Simulation summary

Compound; Space group; Functional; p-type doping limit above the G0W0 VBM [eV]; n-type pinning energy below the G0W0 conduction band minimum [eV]
X2-Y2SiO5; C2/c, monoclinic; r2SCAN for the defects, against the other code's G0W0 band edges; 1.75; 0.68